Computed values

[r2SCAN] Fe3B (space group Cmcm): Re(ε) at 633 nm = -1.2, ε_2 at 633 nm = 22
[vdW-DF-cx] Ge2Se3 (space group R-3m): formation energy per atom = -0.2 eV/atom
[r2SCAN] Ca2PdGe3 (space group P6/mmm), neutral Ca vacancy, site 1a at 0 0 0, Ca-rich: E_f = 3.6 eV
[r2SCAN shifted to the HSE06 gap] Na3AlS3 (space group P2_1/c): n(0) = 1.91, ion-clamped dielectric constant = 3.66, real part of the complex refractive index at 589 nm = 1.97, birefringence in the long-wavelength limit = 0.018, birefringence at a wavelength of 589 nm = 0.021, Abbe no. = 23
[r2SCAN] Zr2Pd3Ag (space group P4mm): near-Fermi-level density of states (DOS, window half-width ≈ 0.2 eV) = 0.339 states/eV per atom, direction-averaged Drude plasma frequency = 4.085 eV, intraband plasma energy for polarisation parallel to the basal plane = 4.358 eV, c-axis unscreened plasma energy = 3.476 eV, product of resistivity and electron mean free path, averaged over directions = 18.52 10⁻¹⁶ Ω m², in-plane ρλ product = 16.04 10⁻¹⁶ Ω m²
[PBEsol] MoNbAs3 (space group C2/m): formation energy per atom = -0.4 eV/atom
[r2SCAN+rVV10] BiSn2Te3 (space group Cmcm), (010) face: workfunction = 4.1 eV
[DD-RSH-CAM] CaSn(BO3)2 (space group R-3), N on O's site: (3+/2+) triple donor level above the valence band = 0.84 eV, (3+/2+) triple donor level below the conduction band = 7.15 eV, (2+/1+) double donor level above the valence band = 2.62 eV, (2+/1+) double donor level below the conduction band = 5.37 eV, (1+/0) donor level above the valence band = 3.04 eV, donor ionization energy (1+/0) = 4.95 eV
[r2SCAN] NaCu4Cd2Ga5 (space group P4/mbm), (310) face: E_surf = 0.7 J m-2
[r2SCAN] Ca6Pd5Sn (space group Immm): 44 component of the elastic stiffness tensor in Voigt notation = 26.1 GPa, 55 component of the elastic stiffness tensor in Voigt notation = 3.3 GPa, 66 component of the elastic stiffness tensor in Voigt notation = 26.5 GPa
[r2SCAN] La3IrAg (space group Pnma), recoil-free γ-ray resonance absorption by iridium-193: iridium isomer shift referenced to metallic iridium = 3.32 mm/s
[r2SCAN+U+rVV10 shifted to the HSE06 gap] TlNiRuCl6 (space group P312): computed onset–gap separation (E_onset − E_gap) = 0.12 eV, direct-transition absorption onset at α = 10 × 10⁴ cm⁻¹ = 3.53 eV, linear absorption coefficient (direct transitions, 589 nm) = 5.4 per μm, theoretical maximum power conversion efficiency of a 0.5 μm thick solar cell from direct absorption = 17.0 %
[r2SCAN] Y5Ga3 (space group P4/ncc): energy width ΔE of the hyperbolic window = 0.00 eV, ⟨ε_2^inter⟩ (800–2500 nm) = 37
[r2SCAN+rVV10] Sb2Se3 (space group P2_1/c), at 300 K: cutoff frequency for 50% of the phonon heat transport = 29 1/cm, cutoff frequency for 90% of the phonon heat transport = 59 1/cm
[HSE06] Na2V3O7 (space group P-3): computed smallest direct gap = 3.71 eV
[r2SCAN+rVV10] ordered Cs0.5Li0.5AgBr2 (space group I222): mean atomic volume = 31 Å3/atom